formula  symmetry  method  result
BaLa$_2$Mo$_2$O$_3$N$_4$  I4/mmm, #139  r2SCAN+rVV10  volume of the conventional unit cell (24 atoms) 329.3 Å³
PbTiF$_6$  Fm$\bar{3}$m, #225  DFT-LDA  volume of the conventional unit cell (Z = 4) 613.1 Å³
BaMg  P4/mmm, #123  BLYP  volume of the conventional unit cell 84.20 Å³; number of formula units Z 1
HfZrNbN$_2$  R3m, #160  HSEsol  volume of the conventional unit cell (hexagonal axes, Z = 3) 197.0 Å³; volume per atom 13.14 Å³
bcc Ru  -  r2SCAN meta-GGA  volume of the conventional unit cell (2 atoms) 27.86 Å³
La2Th2TlSb3  P4/mmm  r2SCAN+rVV10  volume of the conventional unit cell 266.5 Å³; number of atoms in the cell 8; volume per atom 33.31 Å³
CaPdIn6  P4/mmm  DFT (PBEsol)  volume of the conventional unit cell 198.1 Å³; number of formula units Z 1
KZr$_3$O$_6$  Cm, #8  SevenNet-l3i5 (machine-learned potential)  volume of the conventional unit cell (Z = 2) 278.9 Å³